Simulation summary

monoclinic ordered Hf0.625Ti0.375C (C2/m); MS-PBEl; density of states within about 0.4 eV of the Fermi level 0.228 states/eV per atom
Y3Cu4Si4 (C2/m); DFT-r2SCAN; density of states within about 0.4 eV of the Fermi level 0.220 states/eV per atom
monoclinic Ba2GaSe (P21/m); OFR2; density of states within about 0.4 eV of the Fermi level 0.601 states/eV per atom
Ti4As3 (I-43d), V substituting for Ti, 1 in 16; DFT-PBEsol; density of states within about 0.4 eV of the Fermi level 0.799 states/eV per atom
hexagonal FeNiAs (P-62m), Co-on-Ni substitution, 1/9 substitution; DFT-r2SCAN (remark: not the ground state); density of states within about 0.4 eV of the Fermi level 0.599 states/eV per atom; spin polarisation near the Fermi level -24.26 %; net spin moment of the cell 24.72 μB; largest spin moment on one atom 2.873 μB
orthorhombic Sr2Ir4InGe3 (C222), Cu-on-Ge substitution (4-fold site), 1/9 substitution; DFT-PBEsol; density of states within about 0.4 eV of the Fermi level 0.401 states/eV per atom
NaZnSb (P4/nmm), neutral Zn-on-Na antisite, under -1.5% of biaxial strain in the (001) plane, 24-atom cell; TPSS; density of states within about 0.4 eV of the Fermi level 0.183 states/eV per atom
tetragonal Fe2AlSi (P4/mmm), Mn-on-Fe substitution, 1/16 substitution; r2SCAN+rVV10 (remark: doubtful); density of states within about 0.4 eV of the Fermi level 0.622 states/eV per atom; spin polarisation near the Fermi level -4.23 %; net spin moment of the cell 3.183 μB; largest spin moment on one atom 2.724 μB
CaMn2N3 (Cmcm); TM; density of states within about 0.4 eV of the Fermi level 0.590 states/eV per atom
cubic RhAg7 (Fm-3m), neutral antisite Ag on the Rh sublattice, 32 atoms/cell; DFT-PBEsol; density of states within about 0.4 eV of the Fermi level 0.365 states/eV per atom
tetragonal SrCu2AsSb (P4/nmm); PBEsol+D3; density of states within about 0.4 eV of the Fermi level 0.352 states/eV per atom
hexagonal TiMo2TaS8 (P-6m2), +0.8% uniaxial deformation along [1-100]; rev-vdW-DF2; density of states within about 0.4 eV of the Fermi level 0.315 states/eV per atom; energy relative to the unstrained cell 0.537 meV/atom; uniaxial stress, positive in tension 1.369 GPa